| Crystal | Space group | Functional | Result |
|---|---|---|---|
| C4H4N2NiO10V4 | Cmcm | r²SCAN+rVV10 | 3d-projected electron count per Ni site in the occupied bands 8.2; VBM-referenced center of mass of the occupied Ni 3d partial DOS -3.02 eV; 3d-projected electron count per V site in the occupied bands 3.0; VBM-referenced center of mass of the occupied V 3d partial DOS -4.79 eV; 2p-projected electron count per C site in the occupied bands 2.4; VBM-referenced center of mass of the occupied C 2p partial DOS -6.75 eV |
| ordered Rb1.5Na0.5CO3 | P-3m1 | r2SCAN | 4p-projected electron count per Rb site in the occupied bands 6.0; VBM-referenced center of mass of the occupied Rb 4p partial DOS -9.66 eV; 2p-projected electron count per C site in the occupied bands 1.4; VBM-referenced center of mass of the occupied C 2p partial DOS -5.73 eV; 2p-projected electron count per O site in the occupied bands 4.9; VBM-referenced center of mass of the occupied O 2p partial DOS -2.90 eV |
| ScPt12Sn3 | P4/mmm | r2SCAN | 3d-projected electron count per Sc site in the occupied bands 1.8; band center ε_3d − E_F of occupied Sc states -3.20 eV; 5d-projected electron count per Pt site in the occupied bands 9.0; band center ε_5d − E_F of occupied Pt states -3.43 eV; 5s-projected electron count per Sn site in the occupied bands 1.4; band center ε_5s − E_F of occupied Sn states -8.15 eV |
| RbZn4As3 | P4/mmm | r2SCAN | 4p-projected electron count per Rb site in the occupied bands 6.0; VBM-referenced center of mass of the occupied Rb 4p partial DOS -12.04 eV; 3d-projected electron count per Zn site in the occupied bands 10; VBM-referenced center of mass of the occupied Zn 3d partial DOS -7.52 eV; 4s-projected electron count per As site in the occupied bands 1.8; VBM-referenced center of mass of the occupied As 4s partial DOS -10.88 eV |
| K2La2SnS6 | C2/m | r²SCAN+rVV10 | 3p-projected electron count per K site in the occupied bands 6.0; VBM-referenced center of mass of the occupied K 3p partial DOS -12.59 eV; 5d-projected electron count per La site in the occupied bands 1.7; 4f-projected electron count per La site in the occupied bands 0.2; VBM-referenced center of mass of the occupied La 4f partial DOS -0.62 eV; 5s-projected electron count per Sn site in the occupied bands 1.2 |
| Zr2CoSi | Amm2 | r2SCAN | 4d-projected electron count per Zr site in the occupied bands 3.1; band center ε_4d − E_F of occupied Zr states -2.08 eV; 3d-projected electron count per Co site in the occupied bands 7.8; band center ε_3d − E_F of occupied Co states -2.36 eV; 3p-projected electron count per Si site in the occupied bands 3.1; band center ε_3p − E_F of occupied Si states -3.02 eV |
| RhGe2 | C2/m | r2SCAN | 4d-projected electron count per Rh site in the occupied bands 8.3; band center ε_4d − E_F of occupied Rh states -3.23 eV; 4s-projected electron count per Ge site in the occupied bands 1.4; band center ε_4s − E_F of occupied Ge states -8.71 eV; 4p-projected electron count per Ge site in the occupied bands 2.5; band center ε_4p − E_F of occupied Ge states -4.04 eV |
| YCu4Co3O12 | Im-3 | r²SCAN+U | 2p-projected electron count per O site in the occupied bands 5.0; VBM-referenced center of mass of the occupied O 2p partial DOS -3.47 eV |
| ScMgAg | Pnma | r2SCAN | 3d-projected electron count per Sc site in the occupied bands 1.9; band center ε_3d − E_F of occupied Sc states -1.34 eV; 4d-projected electron count per Ag site in the occupied bands 9.8; band center ε_4d − E_F of occupied Ag states -5.46 eV |
| Ba2FeTeO6 | I4/mmm | r²SCAN+U | 5p-projected electron count per Te site in the occupied bands 1.2; VBM-referenced center of mass of the occupied Te 5p partial DOS -6.66 eV; 2p-projected electron count per O site in the occupied bands 5.2; VBM-referenced center of mass of the occupied O 2p partial DOS -3.41 eV |
| Ac2AuIrO8 | P-1 | r2SCAN | 5d-projected electron count per Au site in the occupied bands 8.7; VBM-referenced center of mass of the occupied Au 5d partial DOS -4.31 eV; 6d-projected electron count per Ac site in the occupied bands 1.0; VBM-referenced center of mass of the occupied Ac 6d partial DOS -3.34 eV; 5f-projected electron count per Ac site in the occupied bands 0.4; VBM-referenced center of mass of the occupied Ac 5f partial DOS -2.82 eV |
| Rb2UPuSe4 | P2/m | r²SCAN+rVV10 | 5f-projected electron count per Pu site in the occupied bands 5.4; band center ε_5f − E_F of occupied Pu states -1.18 eV; 4p-projected electron count per Se site in the occupied bands 4.7; band center ε_4p − E_F of occupied Se states -3.38 eV |
| CaPt4Sn | F-43m | r2SCAN | 5d-projected electron count per Pt site in the occupied bands 9.1; band center ε_5d − E_F of occupied Pt states -3.34 eV; 5s-projected electron count per Sn site in the occupied bands 1.7; band center ε_5s − E_F of occupied Sn states -7.04 eV; 5p-projected electron count per Sn site in the occupied bands 2.5; band center ε_5p − E_F of occupied Sn states -4.23 eV |
| Sm4MgRh | F-43m | r2SCAN | 5d-projected electron count per Sm site in the occupied bands 2.2; band center ε_5d − E_F of occupied Sm states -1.36 eV; 4d-projected electron count per Rh site in the occupied bands 8.4; band center ε_4d − E_F of occupied Rh states -2.63 eV |
| CuScSb2S5 | Cmc21 | r²SCAN+rVV10 | 3p-projected electron count per S site in the occupied bands 4.7; VBM-referenced center of mass of the occupied S 3p partial DOS -3.30 eV |
| Ca2FeAl2HSi4BO16 | P-1 | r²SCAN+U | 3d-projected electron count per Fe site in the occupied bands 6.2; VBM-referenced center of mass of the occupied Fe 3d partial DOS -3.30 eV; 3p-projected electron count per Al site in the occupied bands 0.7; VBM-referenced center of mass of the occupied Al 3p partial DOS -6.06 eV; 1s-projected electron count per H site in the occupied bands 0.3; VBM-referenced center of mass of the occupied H 1s partial DOS -7.79 eV |